trigonal AgCuCl6 (P312) / PET-MAD-S 1.6 (machine-learned potential) / elastic constant C44: 10.74 GPa / Poisson's ratio (Hill average): 0.366 / longitudinal speed of sound in a polycrystal: 3.791 km/s / transverse speed of sound in a polycrystal: 1.744 km/s / elastic Debye temperature: 210.4 K
Fd-3m Si(110) on F-43m GaP(110) / r2SCAN+rVV10 / work of separation: 2.81 J/m² / shortest distance across: 2.28 Å / interface dipole: 0.111 eV
cubic NbOsAs (F-43m) / DFT-HSE06 / electron effective mass: 0.29 electron masses
cubic Mg2C (Fm-3m), small hole polaron / DFT-r2SCAN (remark: no self-trapped carrier was found) / trapping energy: 0.00 eV
RbAg2MnCl8 (P-1) / r2SCAN+U+rVV10 / energy above hull: 54 meV/atom / density: 3.34 g/cm³
tetragonal BaAgInBi2 (I-4m2) / r2SCAN+rVV10 / plasma frequency: 1.48 eV / rms Fermi velocity: 5.69 ×10⁵ m/s / resistivity times mean free path: 138 ×10⁻¹⁶ Ω m² / lowest plasma frequency: 1.13 eV / highest plasma frequency: 2.00 eV / resistivity times mean free path along best axis: 84.7 ×10⁻¹⁶ Ω m²
orthorhombic CaSn2S5 (Pmmn) / r2SCAN and r2SCAN+rVV10 / static dielectric constant: 10.7
monoclinic LiSrCaMg2AlN4 (C2/m) / DFT-r2SCAN / volume: 12.8 Å³ per atom
hexagonal Sr3BAsO3 (P63/mmc) / DFT-r2SCAN / formation energy: -2.61 eV per atom
monoclinic CuMg(OH)4 (P21/c) / r2SCAN+U+rVV10 / volume: 7.7 Å³ per atom
silinaite (NaLiSi2O5·2H2O) / DFT-r2SCAN / rms displacement along one axis at 298 K (Na): 0.132 Å / rms displacement along one axis at 298 K (Li): 0.110 Å / rms displacement along one axis at 298 K (H): 0.177 Å / rms displacement along one axis at 298 K (Si): 0.075 Å / rms displacement along one axis at 298 K (O): 0.111 Å
monoclinic SnC2O4 (C2/c) / r2SCAN+rVV10 / hole mass (at 25° from c): 0.73 m_e / hole mass (at 25° from the normal to the bc plane): 9.0 m_e / hole mass (along b): 13 m_e